| Compound | Symmetry | System | Functional | First-inflection energy of the boron K absorption edge with a full 1s core hole [eV] | B K-edge first-peak energy with a full core hole [eV] | B K-edge XANES first-peak cross section (full core hole) [Mb] | Energy of the strongest B K-edge peak (full core hole) [eV] |
|---|---|---|---|---|---|---|---|
| ditantalum boride | I4/mcm | element: B, hole: whole | r2SCAN, with a whole hole | 187.8 | 195.5 | 3.677 | 195.5 |